DFT results

Compound & Space group & System & Theory & Remark & Result \\
\hline
cristobalite-type PON & I2₁2₁2₁ & 300 K & r²SCAN & - & ω at 50% κph accumulation 129 1/cm; ω at 90% κph accumulation 293 1/cm \\
AgMg₂InSe₄ & Cm & point defect Sn_In & r²SCAN+rVV10 with HSE06 band edges & further charges may be stable & number of unpaired electrons in the +1 charge state 0.00; number of unpaired electrons in the 0 charge state 1 \\
CaSnSb & Cmcm & - & r²SCAN+rVV10 & - & principal EFG component Vzz at the Ca site 1.33 ×10²¹ V/m²; asymmetry parameter of the electric field gradient at Ca 0.22; Ca quadrupolar coupling magnitude 1.31 MHz; maximum calcium nuclear quadrupole resonance (NQR) frequency 0.280 MHz; principal EFG component Vzz at the Sn site -6.86 ×10²¹ V/m²; asymmetry parameter of the electric field gradient at Sn 0.68 \\
MgZn₄Te₅ & P3m1 & - & HSE06 & - & static dielectric constant κ 9.4 \\